compound & space group & system & functional & remark & result \\
\hline
O6 Rb1 Ta1 W1 & Imma & - & r2SCAN shifted to the HSE06 gap & - & threshold energy for direct absorption of 1 per micrometer 4.42 eV; computed optical absorption onset relative to E$_g$ 0.19 eV; threshold energy for direct absorption of 10 per micrometer 4.73 eV; direct absorption coefficient at 589 nm 0.00 per μm; ideal solar cell efficiency η (thickness L = 0.5 μm, direct absorption) 0.0 % \\
Mo1 Rh1 Ta2 & P4/mmm & - & DFT (r2SCAN) & - & reflection dip wavelength λ$_{dip}$ 630 nm; R at the reflectance dip 58 % \\
Cl2 Cr2 S1 Se1 & Pmm2 & - & r2SCAN+rVV10 & - & CBM effective mass 0.50 m_e \\
Au1 Nb4 & Fmmm & under uniaxial strain of +1.2% in the [001] direction & PET-OMAD-S (machine-learned potential) & - & atomic volume 17.4 Å³ per atom \\
O12 Po1 Tl6 & R$\bar{3}$ & - & DFT (r2SCAN) & - & atomic volume 14.0 Å³ per atom \\
Cs3 H4 K1 & Pm$\bar{3}$m & - & PET-OMAD-S (machine-learned potential) & - & isotropic shear modulus μ (Hill approximation) 7.82 GPa; E$_{VRH}$ 19.49 GPa; elastic stiffness c11 28.82 GPa; elastic stiffness c12 4.81 GPa; elastic stiffness c44 5.83 GPa; highest zone-center phonon frequency of the computed cell 641.4 cm^-1 \\
S1 Sc1 Zr1 & P4/nmm & - & DFT (r2SCAN) & - & average Bader volume of Sc 11.9 Å3; average Bader volume of Zr 24.1 Å3; average Bader volume of S 24.1 Å3 \\
Ag2 Ba5 Zn5 & C2/m & - & DFT (r2SCAN) & - & plasma energy 2.80 eV; square root of the mean-square Fermi velocity 3.75 ×10⁵ m/s; ρ$_{0λ}$ product 25.5 ×10⁻¹⁶ Ω m²; smallest principal plasma frequency 2.49 eV; maximum plasma frequency 3.29 eV; resistivity × MFP along the best axis 19.4 ×10⁻¹⁶ Ω m² \\
germanium monosulfide (GeS) & Imm2 & - & r2SCAN and r2SCAN+rVV10 & signs depend on the cell's orientation & Pockels tensor component r$_{23}$ 10.7 pm/V; Pockels tensor component r$_{33}$ -6.43 pm/V; Pockels tensor component r$_{51}$ -3.33 pm/V; Pockels tensor component r$_{13}$ -2.24 pm/V; Pockels tensor component r$_{42}$ 0.47 pm/V \\
melt-quenched amorphous AlYO$_x$ (Al:Y = 80:20) & - & - & r2SCAN+rVV10 & a learned potential made the glass & ε$_∞$ 3.03; static dielectric constant (electronic + ionic) 10.1 \\
Ir1 Os1 P7 Si1 & P2$_1$ & (031) facet & DFT (r2SCAN) & may be polar & surface energy 1.64 J m⁻² \\
LaYAuGa & F-43m & - & DFT (r2SCAN) & metallic, and in good metals electrons carry most of the heat & B/G 3.57; longitudinal sound velocity 3.46 km/s; speed of sound (transverse waves) 1.56 km/s; average elastic wave velocity v$_m$ 1.76 km/s; Θ$_D$ 179 K; minimum lattice contribution to the thermal conductivity 0.43 W/m·K \\
SrZn2 & P6/mmm & - & DFT (r2SCAN) & - & spectral extent of optical hyperbolicity 0.00 eV; average interband ε₂ between 800 and 2500 nm 17 \\
Li3Mg4Cu & P4/mmm & - & DFT (r2SCAN) & - & worst-axis resistivity scaling figure of merit ρ$_0$ × λ 13.3 ×10⁻¹⁶ Ω m² \\
tin(II) hydrogen phosphate (SnHPO$_4$) & P2$_1$/c & chlorine at the oxygen position (Cl$_{O}$), Wyckoff position 4e at (0.49, 0.08, 0.77), chemical potentials fixed by the host's decomposition products & r2SCAN+rVV10 with HSE06 band edges & - & defect formation energy of the 0 charge state for E$_F$ at the valence band edge 2.62 eV; defect formation energy of the -1 charge state for E$_F$ at the valence band edge 4.28 eV \\
Ba6 Ge2 H1 N1 & P2$_1$/c & - & hybrid DFT (HSE06) & - & computed E$_g$ (direct) 0.93 eV; computed E$_{gap}$ with SO coupling 0.89 eV \\
Ru2WO6 & P21/c & - & DFT (r2SCAN) & - & energy relative to competing phases 22 meV atom⁻¹; DOS at the Fermi level 0.13 per eV per atom \\
Cu2 Ni1 S4 & Imma & - & hybrid DFT (HSE06) & - & computed energy gap 0.00 eV \\
Sr2PtHfO6 & P21/c & - & DFT (r2SCAN) & - & number of electrons in occupied 5d states per Pt atom 7.6; normalized first moment of the occupied Pt 5d projected density of states about the VBM -3.84 eV; number of electrons in occupied 5d states per Hf atom 1.9; normalized first moment of the occupied Hf 5d projected density of states about the VBM -3.94 eV; number of electrons in occupied 2p states per O atom 5.1; normalized first moment of the occupied O 2p projected density of states about the VBM -3.09 eV \\
CsPu2Cl5 & Immm & - & r2SCAN+rVV10 shifted to the HSE06 gap & - & computed optical absorption onset relative to E$_g$ 0.10 eV; threshold energy for direct absorption of 10 per micrometer 1.34 eV; direct absorption coefficient at 589 nm 21 per μm; ideal solar cell efficiency η (thickness L = 0.5 μm, direct absorption) 29.5 % \\
Bi1 In2 P1 & P$\bar{4}$m2 & - & BLYP & - & atomic volume 35.5 Å³ per atom \\
Gd1 O6 Os1 Sr2 & P2$_1$/c & - & DFT (r2SCAN) & - & magnitude of the Gd quadrupole coupling constant 76.4 MHz; frequency of the uppermost Gd NQR line 38.3 MHz \\
F4 Tl2 Zn1 & I4/mmm & - & DFT (r2SCAN) & - & atomic volume 16.8 Å³ per atom \\
Cu4 Pd2 Y3 & C2/m & - & DFT (r2SCAN) & - & number of electrons in occupied 4d states per Y atom 2.0; band center ε_4d − E$_F$ of occupied Y states -2.52 eV; number of electrons in occupied 4d states per Pd atom 9.4; band center ε_4d − E$_F$ of occupied Pd states -3.39 eV; number of electrons in occupied 3d states per Cu atom 9.7; band center ε_3d − E$_F$ of occupied Cu states -3.11 eV \\